| Compound | Symmetry | Theory | Result |
|---|---|---|---|
| SrZn2Al2 | I4/mmm | SevenNet-0 (machine-learned potential) | volume of the unit cell (10 atoms) 208.4 Å³; volume per atom 20.84 Å³ |
| Mg3Hf2Ru intermetallic | P4/mmm | PET-OMat-S (machine-learned potential) | volume of the unit cell (Z = 1) 124.7 Å³ |
| pyrochlore Hg2Cu2SF6 | - | r2SCAN | volume of the unit cell 1238 Å³; number of formula units Z 8 |
| PbCO3 | R32 | HSE06 | volume of the unit cell (hexagonal axes) 226.3 Å³; number of formula units Z 3 |
| SnH4 | I-43m | MACE-MPA-0+D3(BJ) (machine-learned potential) | volume of the unit cell 220.4 Å³; number of formula units Z 2 |
| beta-NaS | P63/mmc | PBEsol | volume of the unit cell (8 atoms) 172.8 Å³ |
| InNF | C2/m | r2SCAN+rVV10 | volume of the unit cell 241.7 Å³; number of atoms in the cell 12; volume per atom 20.14 Å³ |
| RbPmF4 | Pnma | r2SCAN | volume of the unit cell 378.0 Å³; number of atoms in the cell 24; volume per atom 15.75 Å³ |
| Bi25FeO39 (bismuth iron oxide) | R3 | r2SCAN+U | volume of the unit cell (hexagonal axes) 3221 Å³; number of atoms in the cell 195 |
| Li3CuUO5 (lithium copper uranium oxide) | Cm | r2SCAN | volume of the unit cell (Z = 2) 204.4 Å³ |
| SnWS4 | P-4m2 | PBEsol | volume of the unit cell (Z = 4) 482.1 Å³; volume per atom 20.09 Å³ |
| Fe3NiB4 (iron nickel boride) | Pm | SevenNet-0 (machine-learned potential) | volume of the unit cell (Z = 1) 63.43 Å³ |